DFT results

Compound  Space group  Case  Method  Remark  Result
CrNi4  I4/m  -  MACE-MPA-0 (machine-learned potential)  without LO-TO splitting  top optical phonon 247 cm⁻¹
Sr2MgZn4Sn3  P-4m2  -  r²SCAN  -  states at the Fermi level per eV per atom of its element (Sr 4d) 0.38; states at the Fermi level per eV per atom of its element (Zn 3d) 0.009; states at the Fermi level per eV per atom of its element (Sn 5s) 0.025; states at the Fermi level per eV per atom of its element (Sn 5p) 0.36
USn2Se4  Pbam  -  r2SCAN+rVV10  -  volume 30.5 Å³ per atom
Ag2HgGeSe2S2  Fmm2, No. 42  -  r2SCAN+rVV10  -  electron density of states mass 0.064 m_e; effective density of conduction states at 300 K 4.1e+17 per cm³; distance to the next conduction band 2.39 eV; hole mass 0.75 m_e; hole density of states mass 2.0 m_e; effective density of valence states at 300 K 7.3e+19 per cm³
Mn5Pt  Cmmm, No. 65  -  PET-OMat-S (machine-learned potential)  -  lowest optical phonon at the zone centre (negative if imaginary) 55.27 cm⁻¹
TiPtSi  Pnma, No. 62  (210)-oriented surface  r²SCAN  -  surface energy 1.89 J/m²
Al8N4AsP3  Cm, No. 8  -  PET-OMAD-S (machine-learned potential)  -  energy of formation -0.75 eV per atom
Ba2NF(0001)/Nd2O3(0001) heterojunction  -  -  r2SCAN+rVV10 with HSE06 band edges  4f levels left out  valence offset (film less substrate) 3.05 eV; conduction offset (film less substrate) -0.382 eV
CaW(PO4)2  C2/m  -  r2SCAN+U  -  net moment 0.00 μB per atom
NbP4S10Cl5  P-1  -  r2SCAN+rVV10 shifted to the HSE06 gap  -  calculated onset above band gap 0.07 eV; onset of direct absorption at 10 per μm 3.60 eV; direct absorption at 589 nm 0.98 per μm; efficiency of an ideal solar cell 0.5 μm thick by direct absorption 18.8 %
Cs2Pa3IrO12  C2/m  -  r²SCAN  -  nearest neighbours (Ir–O) 1.86 Å; nearest neighbours (Pa–O) 2.12 Å; nearest neighbours (Cs–O) 3.25 Å
LaMg9Ni3  C2/m  -  r²SCAN  -  states at the Fermi level 0.52 per eV per atom
Li2TlAlTe4  I-4, No. 82  -  HSE  -  calculated band gap 1.68 eV
K7Ag3O8  P1  -  r2SCAN shifted to the HSE06 gap  -  refractive index at long wavelengths 1.94; electronic permittivity 3.76; refractive index at 589 nm 2.06; birefringence at long wavelengths 0.489; birefringence at 589 nm 0.652; onset of direct absorption at 1 per μm 2.87 eV
Si27La7.6O65.4 glass  -  -  r2SCAN+rVV10  a learned potential made the glass  density 3.32 g/cm³
Mg3ZnO4  I-42m, No. 121  -  DFT-LDA  -  volume 11.4 Å³ per atom